MACE-MPA-0 (machine-learned potential) gives WPd₈ intermetallic in #139 a unit cell volume (Z = 2) of 276.6 Å³.
vdW-DF-cx predicts that cadmium nitride (CdN₃) in #14 has a unit cell volume (Z = 4) of 237.4 Å³ and a volume per atom of 14.84 Å³.
SG4 predicts that lithium silver tantalum selenide (LiAg₂TaSe₄) in #82 has a unit cell volume of 402.3 Å³ and a number of formula units Z of 2.
PBEsol predicts that Nb₄Mo₃Ni₂ intermetallic in #164 has a unit cell volume of 138.1 Å³ and a number of formula units Z of 1.
r2SCAN gives Ta₆CN₂ in #162 a unit cell volume of 120.9 Å³ and a number of atoms in the cell of 9.
r2SCAN gives CsInSe3 in Cc a unit cell volume of 734.9 Å³ and a number of formula units Z of 4.
r²SCAN+rVV10 predicts that magnesium cadmium sulfide (MgCd₃S₄) in #215 has a unit cell volume of 195.0 Å³ and a number of formula units Z of 1.
r²SCAN+SOC predicts that LiGeP2 in I-42d has a unit cell volume (Z = 4) of 331.1 Å³.